According to PBEsol, La2ThV2N6 (space group I4/mmm) has a volume of the unit cell (22 atoms) of 291.3 Å³.

According to MACE-MPA-0 (machine-learned potential), Mo2TiNbN4 (space group Pmmm) has a volume of the unit cell of 82.58 Å³, a number of atoms in the cell of 8 and a volume per atom of 10.32 Å³.

At the LDA level, Ta4NiAl11 (space group C222) shows a volume of the unit cell (Z = 2) of 481.1 Å³ and a volume per atom of 15.03 Å³.

At the PBEsol level, K2SrCd2Te4 (space group C2/m) shows a volume of the unit cell (18 atoms) of 633.8 Å³.

At the r²SCAN+D3(BJ) level, Ca2ScAuO6 (space group Fm-3m) shows a volume of the unit cell of 493.8 Å³ and a number of formula units Z of 4.

According to MACE-MPA-0+D3(BJ) (machine-learned potential), MgCdZn2SeS3 (space group Cm) has a volume of the unit cell of 357.4 Å³ and a number of atoms in the cell of 16.

According to SevenNet-l3i5 (machine-learned potential), Sc2InGaS6 (space group Cm) has a volume of the unit cell (20 atoms) of 446.3 Å³.

At the HSE06 level, Th3P4-type Zr3N4 shows a volume of the unit cell (Z = 4) of 305.8 Å³.

According to SevenNet-0 (machine-learned potential), ScRuNiZn (space group F-43m) has a volume of the unit cell (16 atoms) of 230.6 Å³ and a volume per atom of 14.41 Å³.

According to PBEsol, W2MoS9 (space group Cmmm) has a volume of the unit cell (Z = 2) of 654.2 Å³ and a volume per atom of 27.26 Å³.

At the r²SCAN+U+rVV10 level, CsTlFe2Cl8 (space group C2/m) shows a volume of the unit cell of 762.2 Å³ and a number of atoms in the cell of 24.

At the r2SCAN level, SnGe (space group P63/mmc) shows a volume of the unit cell of 96.45 Å³ and a number of atoms in the cell of 4.

At the r2SCAN level, SrCaInN (space group Cmcm) shows a volume of the unit cell (Z = 4) of 390.5 Å³.

According to SevenNet-l3i5 (machine-learned potential), Ba2ZrSnO6 (space group P4/mmm) has a volume of the unit cell (10 atoms) of 150.2 Å³.

At the LDA level, CdScS2Cl (space group P2/m) shows a volume of the unit cell of 106.1 Å³ and a number of formula units Z of 1.

According to MS0, Rb2MnI6 (space group Fm-3m) has a volume of the unit cell of 1502 Å³ and a number of atoms in the cell of 36.